{"formula": "monoclinic NbS10Sn2Ti2", "sg": "C2/m", "xc": "rVV10", "cell volume [Å³]": 651.1, "number of formula units Z": 2}
{"formula": "rhombohedral InO3Ta", "sg": "R-3", "xc": "r2SCAN+U", "cell volume (hexagonal axes, Z = 6) [Å³]": 528.6}
{"formula": "Ga2S2Te", "sg": "I41md", "xc": "PET-MAD-S 1.6 (machine-learned potential)", "cell volume (Z = 4) [Å³]": 517.4}
{"formula": "cubic Ba4Bi3LiO12", "sg": "Im-3m", "xc": "DFT-HSE06", "cell volume [Å³]": 610.3, "number of formula units Z": 2}
{"formula": "Co3RuSi8", "sg": "Pmmm", "xc": "GFN1-xTB (tight binding)", "cell volume [Å³]": 172.5, "number of formula units Z": 1}
{"formula": "orthorhombic GeV5", "sg": "Cmmm", "xc": "DFT-r2SCAN", "cell volume [Å³]": 159.8, "number of formula units Z": 2, "volume per atom [Å³]": 13.32}
{"formula": "hexagonal GaPdV", "sg": "P-62m", "xc": "DFT-r2SCAN", "cell volume (9 atoms) [Å³]": 132.7}
{"formula": "Cd2HgZnS4", "sg": "P3m1", "xc": "Stillinger-Weber (force field)", "cell volume [Å³]": 188.1, "number of formula units Z": 1}